DFT results

Formula; Space group; System; Method; Remark; Result
YCoH6; R-3m; -; GGA-PBEsol; -; "hole conductivity effective mass (directional harmonic mean) 0.331 mₑ; Hill shear modulus 57.89 GPa; polycrystalline Young's modulus (Hill) 142.7 GPa; elastic stiffness constant C11 190.8 GPa; elastic stiffness constant C12 49.31 GPa"
C6H8B2O4; P-1; -1.2% biaxial strain in the (010) plane; r²SCAN+D4; doubtful; hole conductivity effective mass (directional harmonic mean) 1.727 mₑ
RbNa2VO4; I-42m; -; HSE06 hybrid DFT; doubtful; hole conductivity effective mass (directional harmonic mean) 3.536 mₑ
Y4Hf3Zr3O18; Cm; at 2.5 GPa; GGA-PBEsol; -; hole conductivity effective mass (directional harmonic mean) 1.252 mₑ
ordered KAl0.5In0.5Sb; P2/m; m/n superlattice, m = 2, n = 2; r2SCAN meta-GGA; -; hole conductivity effective mass (directional harmonic mean) 0.478 mₑ
CaZnBiH; P3m1; -; GLLB-SC; -; hole conductivity effective mass (directional harmonic mean) 0.082 mₑ
GePtO4; I4_1md; -; r2SCAN meta-GGA; -; hole conductivity effective mass (directional harmonic mean) 1.839 mₑ
LiBaBi; P4/nmm; -; r2SCAN meta-GGA; -; hole conductivity effective mass (directional harmonic mean) 0.202 mₑ
ordered Sr3Mo0.5W1.5O9; R3; -; GGA-PBEsol; doubtful; hole conductivity effective mass (directional harmonic mean) 5.434 mₑ
ordered TaInOBr0.5Cl3.5; P1; -; r²SCAN+rVV10; -; hole conductivity effective mass (directional harmonic mean) 0.629 mₑ
SO2; Aea2; under 1 GPa pressure; rev-vdW-DF2; -; hole conductivity effective mass (directional harmonic mean) 1.767 mₑ
RbAg2AuS2; C2/m; -; r2SCAN meta-GGA; -; hole conductivity effective mass (directional harmonic mean) 0.562 mₑ
ScFeO3; P4mm; -; MGGAC; doubtful; hole conductivity effective mass (directional harmonic mean) 2.956 mₑ
C4H5BrClN3; P-1; +1.5% (001) biaxial strain; rVV10; doubtful; hole conductivity effective mass (directional harmonic mean) 1.804 mₑ
BaAl2TiO6; P4/mmm; in the BaAl2HfO6 lattice; GGA-PBEsol; -; hole conductivity effective mass (directional harmonic mean) 1.735 mₑ
SrCaSc4O8; Amm2; on the lattice of SrCaY4O8; r2SCAN meta-GGA; -; hole conductivity effective mass (directional harmonic mean) 1.446 mₑ
rock-salt SrS; Fm-3m; -; SCAN; -; hole conductivity effective mass (directional harmonic mean) 0.570 mₑ
hexagonal La2O3; P-3m1; +1.5% shear strain between [1-100] and [0001]; TASK; doubtful; hole conductivity effective mass (directional harmonic mean) 2.009 mₑ
SrCaZnP2; Cmc2_1; -; GGA-PBEsol; -; "hole conductivity effective mass (directional harmonic mean) 0.326 mₑ; Hill shear modulus 35.80 GPa; polycrystalline Young's modulus (Hill) 88.38 GPa; polycrystalline Poisson's ratio ν (Hill average) 0.234; polycrystalline longitudinal elastic wave velocity v_l 5.249 km s⁻¹"
NaInS2; I-42d; -; OFR2; -; hole conductivity effective mass (directional harmonic mean) 0.695 mₑ
AlBiCl6; P312; -; rVV10; -; "hole conductivity effective mass (directional harmonic mean) 2.245 mₑ; Hill shear modulus 5.16 GPa; polycrystalline Young's modulus (Hill) 13.88 GPa; elastic stiffness constant C11 35.43 GPa; elastic stiffness constant C12 19.26 GPa"
AgAuGa2S4; I-4; m/n superlattice, m = 1, n = 1; mTASK; -; hole conductivity effective mass (directional harmonic mean) 0.525 mₑ
CdMg4S2Se3; R3m; -; r2SCAN meta-GGA; -; hole conductivity effective mass (directional harmonic mean) 0.647 mₑ
RhClI2; C2/m; -; rVV10; -; "hole conductivity effective mass (directional harmonic mean) 1.537 mₑ; Hill shear modulus 9.55 GPa; polycrystalline Young's modulus (Hill) 25.12 GPa; polycrystalline Poisson's ratio ν (Hill average) 0.315"
K2Cd2STeSe; Cm; -; GGA-PBEsol; doubtful; hole conductivity effective mass (directional harmonic mean) 0.472 mₑ
ScInZn2Rh2O8; C2/m; -; vdW-DF2; -; hole conductivity effective mass (directional harmonic mean) 1.926 mₑ
GeH3Cl; Cmc2_1; under 2 GPa pressure; MS0; doubtful; hole conductivity effective mass (directional harmonic mean) 1.217 mₑ
TiSSe; I2_12_12_1; uniaxially strained by +2% along [010], zero transverse strain; WC; -; hole conductivity effective mass (directional harmonic mean) 0.797 mₑ
ordered Mg0.25Zn0.75Te0.5S0.25Se0.25; Amm2; -; AK13; -; hole conductivity effective mass (directional harmonic mean) 0.435 mₑ
Sr4PBr5; C2/m; -; BLYP; -; hole conductivity effective mass (directional harmonic mean) 0.997 mₑ
C7H3ClN2O2; P-1; +0.75% (001) biaxial strain; r²SCAN+rVV10; -; "hole conductivity effective mass (directional harmonic mean) 2.954 mₑ; strain energy 0.067 meV atom⁻¹; half-trace of the in-plane stress tensor (compression negative) 0.139 GPa"
ordered In0.25Al0.75P0.75Sb0.25; Pmm2; -; SG4; -; "hole conductivity effective mass (directional harmonic mean) 0.256 mₑ; Hill shear modulus 35.30 GPa; polycrystalline Young's modulus (Hill) 91.24 GPa; polycrystalline Poisson's ratio ν (Hill average) 0.292; hardness (Vickers, empirical estimate) 5.330 GPa"